Q: What does r2SCAN with HSE06 band edges give for a K-on-Ba substitution (K_Ba) in Al4BaO7 (space group No. 31) (remark: further charges may be stable)?
A: The (0/-) acceptor level above the valence band is 1.72 eV and the (0/-) acceptor level below the conduction band is 4.34 eV.

Task: estimate the HSE result for F on O's site in Cd2BeO3 (space group Cmc21) (site 8b at 0.14 0.19 0.55) (remark: further charges may be stable).
Answer: (+/0) donor level above the valence band 2.12 eV and (+/0) donor level below the conduction band 0.03 eV

Q: What does HSE give for a Sr-on-Mg antisite (Sr_Mg) in double perovskite strontium magnesium molybdenum oxide (space group No. 87)?
A: The (+/0) donor level above the valence band is 0.84 eV and the (+/0) donor level below the conduction band is 2.71 eV.

Q: What does HSE give for interstitial H (H_i) in Zn2BaSi2O7 (space group No. 63)?
A: The (+/-) transition level above the valence band is 4.15 eV and the (+/-) transition level below the conduction band is 1.12 eV.

Task: estimate the r2SCAN+rVV10 with HSE06 band edges result for S on O's site in α-V2O5 (space group Pmmn) (site 4e at 0.25 0.1 0.49) (remark: further charges may be stable).
Answer: (4+/3+) transition level above the valence band 1.76 eV, (4+/3+) transition level below the conduction band 1.50 eV, (3+/0) transition level above the valence band 2.14 eV and (3+/0) transition level below the conduction band 1.12 eV

Task: estimate the HSE result for a missing Sr atom (v_Sr) in AlSr2BaO4F (space group No. 140) (remark: further charges may be stable).
Answer: (-/2-) double acceptor level above the valence band 1.03 eV and (-/2-) double acceptor level below the conduction band 5.08 eV

Task: estimate the r2SCAN+rVV10 with HSE06 band edges result for Sn on Bi's site in Bi2TeS2 (space group R3m) (site 3a at 0 0 0.21).
Answer: (+/-) transition level above the valence band 0.78 eV and (+/-) transition level below the conduction band 0.38 eV

Task: estimate the HSE result for a F-on-S substitution (F_S) in InCuSeS (space group No. 9).
Answer: (+/0) donor level above the valence band 0.99 eV and (+/0) donor level below the conduction band 0.01 eV